AuRu(SO4)2 (P-1); r2SCAN; max. atomic-sphere spin moment m_s: 0.61 μB
In2AlNSb2 (P3m1), at 4 GPa; HSE12s; DOS within ~0.2 eV of E_F: 0.109 states/eV per atom
CaCu3Ga2 (P6/mmm); r2SCAN; principal EFG component V_zz at the Ca site: 0.41 ×10²¹ V/m²; EFG asymmetry parameter η at the Ca site: 0.00; magnitude of the Ca quadrupole coupling constant: 0.403 MHz; position of the highest-frequency peak in the calcium NQR spectrum: 0.086 MHz; principal EFG component V_zz at the Cu site: 0.94 ×10²¹ V/m²; EFG asymmetry parameter η at the Cu site: 0.94
Cu2CdSiTe2S2 (Fmm2), Cu vacancy, in the growth that favours it most; r2SCAN with HSE06 band edges; E_form (E_F at midgap): 0.05 eV
SnSe(010) [Cmcm] on NdPdBi(100) [F-43m]; r2SCAN+rVV10 with HSE06 band edges (remark: 4f levels left out); band offset VBM(SnSe) − VBM(NdPdBi): -0.81 eV; band offset CBM(SnSe) − CBM(NdPdBi): -0.54 eV
Zr(SeO3)2 (P21/c); r2SCAN; m_e* along b: 0.84 m_e; effective mass of electrons at an angle of 8° to the normal of the (100) plane: 0.99 m_e; effective electron mass at 8° to the c direction: 2.1 m_e
Rb2TeBr2Cl2I2 (C2/m), -4.5% uniaxial strain along [010], other dimensions held; evGW0@r2SCAN; calculated bandgap: 3.30 eV
TlUH2Cl8 (P-1); r2SCAN+rVV10; principal EFG component V_zz at the Tl site: -9.32 ×10²¹ V/m²; EFG asymmetry parameter η at the Tl site: 0.52; principal EFG component V_zz at the H site: 2.34 ×10²¹ V/m²; EFG asymmetry parameter η at the H site: 0.02; magnitude of the H quadrupole coupling constant: 0.162 MHz; position of the highest-frequency peak in the hydrogen NQR spectrum: 0.122 MHz
Ir2Co2SiGe (P4/nmm), 2 + 2 superlattice; r2SCAN (remark: doubtful: the cells may be in different spin or electronic states, so their differences needn't come from the stated change); DOS within ~0.4 eV of E_F: 0.626 states/eV per atom
Zr3Pd2PtGa3 (P-6); r2SCAN; Ga 4s orbital occupancy per atom: 1.2; occupied Ga 4s band center relative to the Fermi level: -6.87 eV; Ga 4p orbital occupancy per atom: 2.4; occupied Ga 4p band center relative to the Fermi level: -2.90 eV
NaTl2AcBr6 (P2_1/c); r2SCAN+rVV10; principal EFG component V_zz at the Ac site: 3.93 ×10²¹ V/m²; EFG asymmetry parameter η at the Ac site: 0.59
La5Co5Ga (Cmcm); r2SCAN; magnetic moment: 0.00 μB per atom